monoclinic Ba1 Mg3 Sn2 (C2/m) by r2SCAN -> unscreened free-electron (Drude) plasma energy 1.97 eV, lowest of the three principal unscreened plasma energies 1.61 eV, lowest plasmon energy ħω_pl 10.99 eV, total solar absorptance of an opaque surface 48 %, fraction of daylight transmitted by a 10-nm-thick film 19 %, width of the energy range where the principal components of Re ε differ in sign 0.00 eV
RbBaAlTe3 (Cmcm) by r²SCAN+rVV10 -> n(Rb 4p) per atom summed over filled states 6.0, occupied Rb 4p band center relative to the valence band maximum -11.03 eV, n(Ba 5p) per atom summed over filled states 6.0, occupied Ba 5p band center relative to the valence band maximum -12.93 eV, n(Al 3p) per atom summed over filled states 1.9, n(Te 5s) per atom summed over filled states 1.8
orthorhombic K2Nd(NO3)5·2H2O (Fdd2) by r2SCAN (remark: 4f levels left out) -> hull distance 0.0 meV/atom, density 2.59 g cm⁻³
tetragonal Ag1 In1 Te4 Zn2 (I-4) by r2SCAN -> G 19 GPa, elastic modulus 50 GPa
monoclinic lanthanum nickel carbide (LaNiC2) (Cc) by r2SCAN -> La 5d projected DOS at the Fermi level (states/eV per La atom) 0.60, La 4f projected DOS at the Fermi level (states/eV per La atom) 0.076, Ni 3d projected DOS at the Fermi level (states/eV per Ni atom) 0.48, C 2p projected DOS at the Fermi level (states/eV per C atom) 0.16
β-silicon nitride, H_{i}–Ti_{Si} complex by r2SCAN (remark: some electrons of Ti_Si–H_i(-3) may be the host's own) -> Eb for Ti_{Si}′′ + H_{i}′ → (Ti_{Si}-H_{i})′′′ (positive if bound) -0.04 eV
monolayer PdSe2 on Os(10-10) by r²SCAN+rVV10 with HSE06 band edges (remark: the sheet didn't stay whole; this method failed a lab check: a barrier's change between two contacts, against spectra) -> electron Schottky barrier 1.073 eV, hole Schottky barrier 1.172 eV
rhombohedral Ga4 Ni1 Pt2 Sr1 (R-3m) by r2SCAN -> elastic constant C11 178 GPa, elastic constant C12 91.1 GPa, elastic constant C13 44.0 GPa, elastic constant C33 113 GPa, elastic constant C44 30.9 GPa, elastic constant C14 -24.0 GPa
Ca8Au2In (C2/m) by r2SCAN -> mean Bader charge on calcium atoms 1.18 e, mean Bader charge on gold atoms -3.22 e, mean Bader charge on indium atoms -3.01 e
cubic Ca1 Cu3 Fe2 O12 Sb2 (Pn-3) by Boltzmann equation in r²SCAN+U -> relative contribution of phonon coherences to the lattice thermal conductivity at 300 K (BTE, r2SCAN+U) 8.62 %, mean relative phonon linewidth at 300 K (BTE, r2SCAN+U) 1.66 %
monoclinic Ca2 F8 Sn1 (C2/m) by PBEsol -> direction-averaged optical dielectric constant 2.299, static refractive index n(0) averaged over directions 1.516
orthorhombic Cs1 F5 Na1 Nb1 O1 (Pbcn) by r2SCAN -> me* (DOS) 33 m_0, effective conduction band density of states (300 K) 4.7e+21 cm^-3, energy difference between the first and second conduction bands 0.00 eV, mh 26 m_0, mdh* 20 m_0, valence-band effective DOS at 300 K 2.3e+21 cm^-3
Mg4RhAu3 (P4/mmm) by r2SCAN -> Rh 4d projected DOS at the Fermi level (states/eV per Rh atom) 0.41, Au 5d projected DOS at the Fermi level (states/eV per Au atom) 0.047
monoclinic Al3 Ga2 La1 (C2/m) by r2SCAN -> n(Ga 4p) per atom summed over filled states 2.2, centre of gravity of the occupied Ga 4p states with respect to the Fermi energy -3.30 eV, n(Al 3p) per atom summed over filled states 1.9, centre of gravity of the occupied Al 3p states with respect to the Fermi energy -4.12 eV
triclinic In2 Rb4 S5 (P-1) by HSE06 -> optical dielectric constant 3.61, refractive index (RI) 1.90, optical anisotropy Δn 0.129, R (below Eg) 0.096, optical polarizability 38.0 Å³ per formula unit
Au5SnSi (P4/mmm) by r2SCAN -> bulk modulus B 118 GPa
monoclinic Np1 O6 Sr2 U1 (P2_1/c) by r²SCAN+U -> n(Np 5f) per atom summed over filled states 3.8, occupied Np 5f band center relative to the valence band maximum -2.09 eV, n(O 2p) per atom summed over filled states 4.9, occupied O 2p band center relative to the valence band maximum -4.28 eV
monoclinic Br3 Co1 Cs1 (C2/m) by r²SCAN+U+rVV10 -> energy separation to the next valence band of the same spin 0.08 eV
monoclinic Sn5 Sr1 Te6 (C2/m) by r²SCAN+rVV10 -> hull distance 29 meV/atom, atomisation energy per atom 3.41 eV/atom, density 6.10 g cm⁻³, DFT+SOC formation energy -0.533 eV/atom
tetragonal Be1 Mg1 Te2 (I-42d), (101) slab, terminated by a half-occupied layer of Te over Mg, from the bulk band edges by HSE06 -> surface ionization energy 5.95 eV
orthorhombic Br3 Ga1 Ge1 (Cmcm) by r²SCAN+rVV10 -> c-axis hole mass mh,c 0.42 m_0, a-axis hole mass mh,a 0.49 m_0, hole eff. mass (b direction) 0.90 m_0
trigonal Cs2 Pd9 Pt4 Rh2 Te30 (P-3) by r²SCAN+rVV10 -> density 7.33 g cm⁻³, decomposition energy ΔEd (compound minus competing phases) 62 meV/atom, atomisation energy per atom 3.65 eV/atom, DOS at EF 0.32 per eV per atom
triclinic aluminium vanadate (AlVO4) (P-1), (010) slab, terminated by O over AlO (out of Al2VO2), V, O, O and O, from the bulk band edges by r2SCAN -> surface electron affinity χ 4.83 eV
orthorhombic Ba1 Mn1 Pb1 S3 (Cmcm) by HSE06 -> calculated smallest valence-to-conduction band separation at the same k-point 2.43 eV, calculated band gap with SOC 2.12 eV
monoclinic chromous chloride (CrCl2) (P2_1/c) by r²SCAN+U -> mean Bader charge on chromium atoms 1.38 e, mean Bader charge on chlorine atoms -0.69 e
orthorhombic H1 Mg1 N1 (Ama2), P_{N} center, 1 in every 16 substituted by DD-r²SCANH -> calculated maximum bandgap in the neighbourhood of the Fermi energy 4.655 eV, calculated HOMO-LUMO gap 4.655 eV
rhombohedral Se3 Te1 Zn4 (R3m), at 300 kelvin by r²SCAN+rVV10 -> lattice contribution to the thermal conductivity 12 W m⁻¹ K⁻¹, lattice thermal conductivity without isotope scattering 13 W m⁻¹ K⁻¹, phonon thermal conductivity κph in grains of size 100 nm 5.8 W m⁻¹ K⁻¹, lattice thermal diffusivity 7.2 mm²/s, constant-volume heat capacity 1.66 MJ/(m³ K), heat-capacity-weighted anharmonic linewidth (% of frequency) 1.0
orthorhombic Al9 P1 (Cmcm) by r2SCAN -> density 2.80 g cm⁻³, decomposition energy ΔEd (compound minus competing phases) 157 meV/atom, atomisation energy per atom 3.56 eV/atom, DOS at EF 0.35 per eV per atom
triclinic Al2 Mg1 Se3 Te1 (P1), at 600 kelvin by r²SCAN+rVV10 -> frequency ω at which the normalized cumulative κL reaches 50% 40 1/cm, frequency ω at which the normalized cumulative κL reaches 90% 97 1/cm
monoclinic F8 Hg2 K1 Rh1 (P2/m) by r2SCAN -> electric field gradient Vzz at K 1.91 ×10²¹ V/m², asymmetry parameter of the electric field gradient at K 0.73, modulus of the potassium nuclear quadrupole coupling e²Qq/h 2.78 MHz, K NQR frequency ν_NQR (highest line) 1.51 MHz, electric field gradient Vzz at Rh 6.69 ×10²¹ V/m², asymmetry parameter of the electric field gradient at Rh 0.97
Ba2Ni5Si4 (C2/m) by r2SCAN -> mean Bader charge on barium atoms 1.25 e, mean Bader charge on nickel atoms -0.55 e, mean Bader charge on silicon atoms 0.06 e
Ni15O16 (R-3m) by r²SCAN+U -> V/N 9.5 Å^3/atom